Calculated properties

compound, symmetry, method, remark, result
MgHf₃C, "Pm3̄m, no. 221", SCAN, -, cell volume V 90.45 Å³; number of atoms in the cell 5
LaIr₄Sn₁₂, "Im3̄, no. 204", r²SCAN, -, cell volume 837.1 Å³; number of formula units Z 2
TlInSe₂, "R3m, no. 160", vdW-DF-cx, -, "volume of the conventional unit cell (hexagonal axes, 12 atoms) 328.9 Å³; volume per atom 27.41 Å³"
NaCaTiTaO₆, "P2₁, no. 4", r²SCAN, -, cell volume 229.2 Å³; number of atoms in the cell 20; volume per atom 11.46 Å³
V₃Cu₁₁Sb₂, "P4mm, no. 99", LDA, -, unit cell volume 198.9 Å³; number of atoms in the cell 16
Ni₂GeSi, "Pmn2₁, no. 31", LDA, -, cell volume V 96.47 Å³; number of formula units Z 2
In₄PAsSb₂, "Cm, no. 8", MACE-MPA-0 (machine-learned potential), -, cell volume 512.2 Å³; number of formula units Z 2
CdZn3STe3, Cm, r²SCAN, -, conventional cell volume 443.7 Å³; number of formula units Z 2
Zn₂SiO₄-III, -, r²SCAN, -, unit-cell volume 347.5 Å³; number of atoms in the cell 28
MnIr₂Pd, "P4/nmm, no. 129", r²SCAN, -, volume of the conventional unit cell 114.3 Å³; number of formula units Z 2
TaGe, "P6̄m2, no. 187", vdW-DF, -, volume of the conventional unit cell 35.61 Å³; number of atoms in the cell 2
CrSbO4, Cmmm, r2SCAN+U+rVV10, -, unit-cell volume 128.6 Å³; number of formula units Z 2; volume per atom 10.72 Å³
La2SbS, R-3m, r2SCAN+rVV10, -, "volume of the conventional unit cell (hexagonal axes, Z = 3) 358.1 Å³"
Sc₅Ga₂N₇, "C2/m, no. 12", HSE, -, unit cell volume 302.8 Å³; number of atoms in the cell 28
Mo₂GeSn, "R3̄m, no. 166", HSE, -, unit cell volume (hexagonal axes) 521.5 Å³; number of formula units Z 6; volume per atom 21.73 Å³
SnGeSi₂O₈, "Imm2, no. 44", SevenNet-0 (machine-learned potential), -, unit cell volume 229.5 Å³; number of atoms in the cell 24
Ge₂N₂O, "Imm2, no. 44", r²SCAN, -, cell volume (Z = 2) 137.8 Å³
CsRb₂CrCl₈, "P2/m, no. 10", r2SCAN+U+rVV10, -, cell volume V (Z = 1) 333.0 Å³
Hf₂NbTa₂C₅, "Imm2, no. 44", LAK, -, volume of the unit cell 237.7 Å³; number of atoms in the cell 20
rock-salt SnAs, -, GGA-PBEsol, -, unit cell volume 186.0 Å³; number of formula units Z 4
Cu₂InGaO₄, "R3̄m, no. 166", r²SCAN, -, cell volume V (hexagonal axes) 294.5 Å³; number of formula units Z 3
In₂GaP₂As, "P3m1, no. 156", GGA-PBEsol, -, cell volume 147.0 Å³; number of formula units Z 1
ordered Ga₀.₂Sc₀.₈N, "I4̄, no. 82", HSE, -, cell volume V (20 atoms) 275.3 Å³
B2CS, R3m, GGA-PBEsol, -, cell volume (hexagonal axes) 107.1 Å³; number of formula units Z 3
NaAlAsH, "P6₃mc, no. 186", r²SCAN, -, conventional cell volume (8 atoms) 148.6 Å³
KLaZrTiO₆, "I4̄, no. 82", MS2, -, volume of the unit cell 256.9 Å³; number of atoms in the cell 20; volume per atom 12.85 Å³
Ta₂SnAs₃, "Cm, no. 8", r2SCAN+rVV10, -, cell volume (12 atoms) 229.0 Å³; volume per atom 19.08 Å³
Hg2GeS4, I-42m, GGA-PBEsol, -, cell volume V 346.3 Å³; number of formula units Z 2; volume per atom 24.74 Å³
Pb₄SSe₃, "Pmm2, no. 25", vdW-DF-C09, doubtful, unit cell volume 226.9 Å³; number of formula units Z 1
TeS₃, "R3̄c, no. 167", PET-OMat-S (machine-learned potential), -, unit-cell volume (hexagonal axes) 526.5 Å³; number of atoms in the cell 24
cubic ZrO₂, "Fm3̄m, no. 225", GGA-PBEsol, -, volume of the unit cell (Z = 4) 129.1 Å³
Mn₃Cu₄Te, "Amm2, no. 38", r²SCAN, -, unit cell volume (Z = 2) 234.2 Å³